Calculated properties

Q: What does DFT-r2SCAN give for In₂Ba₃O₆ (space group I4/mmm, No. 139) ([110], [001] shear strain component = +4.5%)?
A: The E_strained − E_unstrained is 4.505 meV atom⁻¹ and the shear stress component is 1.844 GPa.

Q: What does DFT-r2SCAN give for Ni₃Yb₂B₆ (space group Cmmm, No. 65)?
A: The B_0 is 188 GPa.

Q: What does DFT-r2SCAN give for Sn₂Au₃Si (space group C2/c, No. 15)?
A: The imaginary part of the interband dielectric function at 0.5 eV is 75, the imaginary part of the interband dielectric function at 0.75 eV is 40, the imaginary part of the interband dielectric function at 1 eV is 31, the imaginary part of the interband dielectric function at 1.25 eV is 30, the imaginary part of the interband dielectric function at 1.5 eV is 34 and the imaginary part of the interband dielectric function at 2 eV is 24.

Q: What does r2SCAN shifted to the HSE06 gap give for Li2BeSiO4 (space group C2221)?
A: The direct-transition absorption onset at α = 1 × 10⁴ cm⁻¹ is 8.43 eV, the calculated optical absorption onset relative to E_g is 0.74 eV, the direct-transition absorption onset at α = 10 × 10⁴ cm⁻¹ is 8.86 eV, the direct-transition absorption coefficient α(589 nm) is 0.00 per μm and the theoretical maximum power conversion efficiency of a 0.5 μm thick solar cell from direct absorption is 0.0 %.

Q: What does r2SCAN+rVV10 with HSE06 band edges give for Bi₂O₃ (010) on top of CaAl₄O₇ (110)?
A: The hole barrier from the film into the substrate is 1.81 eV and the electron barrier from the substrate into the film is -1.01 eV.

Q: What does r2SCAN with HSE06 band edges give for interstitial scandium in WSc₆O₁₂ (space group R3̄, No. 148) (remark: further charges may be stable)?
A: The E(+3/+2) - E_VBM is 3.59 eV and the E(+2/+1) - E_VBM is 3.81 eV.

Task: estimate the DFT-r2SCAN result for the Y₂S₃ (001) surface (space group Pnma, No. 62) (outermost layer Y, subsurface S, from the bulk band edges).
Answer: surface ionization potential 4.65 eV

Q: What does r2SCAN+U give for FeKF₄ (space group Cmcm, No. 63)?
A: The magnetic moment is 0.00 μB per atom.

Q: What does DFT-r2SCAN give for Ga₄Fe (space group Im3̄m, No. 229)?
A: The site-projected magnetic moment of Fe is 1.91 μB.

Task: estimate the DFT-r2SCAN result for GdLiSe₂ (space group R3̄m, No. 166).
Answer: shortest Li–Se bond length 2.86 Å and shortest Gd–Se bond length 2.89 Å

Task: estimate the r2SCAN+rVV10 result for Cd5TeSe4 (space group P3m1).
Answer: Se 4p electron count per atom (filled states) 5.2 and selenium 4p band centre (filled states only, valence band top at zero) -2.66 eV

Task: estimate the r2SCAN+rVV10 result for AlMnSiPS₃ (space group P3m1, No. 156).
Answer: magnetic moment 0.00 μB per atom